TaFe₂In in Fm-3m by r2SCAN meta-GGA (remark: without LO-TO splitting) => highest zone-center phonon frequency 276 cm-1
Ba₂C₂I in P-1 by r2SCAN+rVV10 => shear modulus 15.2 GPa, Young's modulus 39.4 GPa, Poisson ratio 0.30, density 4.69 g/cm³, hydrostatic bulk modulus 32.0 GPa, universal anisotropy index 1.2
Pb2EuAtF5 in P4/nmm by r2SCAN meta-GGA => plasma frequency 0.65 eV, rms Fermi velocity 1.66 ×10⁵ m/s, resistivity times mean free path 442 ×10⁻¹⁶ Ω m², lowest plasma frequency 0.62 eV, highest plasma frequency 0.66 eV, resistivity times mean free path along best axis 426 ×10⁻¹⁶ Ω m²
Al₅Se₈ in F-43m by r2SCAN meta-GGA => net magnetic moment 0.00 μB/atom
BeGeAsP in Cc, at 300 K by r2SCAN meta-GGA => lattice thermal conductivity 48 W/(m K), isotopically pure lattice thermal conductivity 52 W/(m K), lattice thermal conductivity in 100 nm grains 14 W/(m K), lattice thermal diffusivity 26 mm²/s, isochoric heat capacity 1.83 MJ/(m³ K), heat capacity weighted anharmonic linewidth percent of frequency 0.30
Pt2Cu3 in R-3m, reaction: uptake_O2 by the RPA on a reaction (on r2SCAN's orbitals, with some energies from r2SCAN) (remark: from its rivals) => energy given off on taking up O2 by the RPA 2.60 eV per molecule
Sc₅Sn₃As in P6₃/mcm by HSE06 hybrid DFT => calculated band gap 0.00 eV
La₄ZnAl₂ in R-3m by r2SCAN meta-GGA => width of hyperbolic range 0.00 eV, mean interband ε2 from 800 to 2500 nm 37
FeCo₂Ge₄ in C2/m, +0.8% biaxial strain in the (001) plane by BEEF-vdW => calculated band gap 0.00 eV
CaLaON in P4/mmm by HSE06 with spin–orbit coupling => undoped conductivity over relaxation time (a, 600 K) 0.00094 ×10¹⁸ per Ω m s, undoped conductivity over relaxation time (a, 900 K) 0.033 ×10¹⁸ per Ω m s, undoped conductivity over relaxation time (c, 600 K) 0.00015 ×10¹⁸ per Ω m s, undoped conductivity over relaxation time (c, 900 K) 0.0054 ×10¹⁸ per Ω m s
Ba₃Cu₂O₆ in I4/mmm by r2SCAN meta-GGA => net magnetic moment 0.00 μB/atom
Zr₅Ge₃ on top of SiGe(110) by r2SCAN meta-GGA => interface energy 0.725 J/m²
NaCuZrS₃ in Cmcm by r2SCAN with spin–orbit coupling (remark: The undoped crystal's own electrons and holes change the coefficient by 10 μV/K or more up to 10¹⁸ per cm³ at 600 K and up to 10¹⁹ at 900 K, and the second set's often at heavier doping and lower temperature too. Those values hang on the gap, and on giving electrons and holes the same relaxation time. r2SCAN usually makes a gap too narrow. HSE06 gives these bands a gap of 1.40 eV) => undoped Seebeck coefficient with scattering by density of states (600 K) 295 μV/K, undoped Seebeck coefficient with scattering by density of states (900 K) 193 μV/K
barium diselenide (BaSe₂) in I4₁/amd by r2SCAN+rVV10 => energy above hull 63 meV/atom, cohesive energy 4.12 eV/atom, density 4.97 g/cm³; vs experimental value: BaSe2 (ThC2 type, C2/c): density = 4.94 g/cm³ (X-ray diffraction)
TiRhAl6 in P4/mmm by DFT-LDA (remark: doubtful: it includes the strain energy of another functional's geometry) => formation energy -0.43 eV/atom
SmPtF₇ in P2₁/c by r2SCAN meta-GGA => nearest neighbours (Pt–F) 1.94 Å, nearest neighbours (Sm–F) 2.22 Å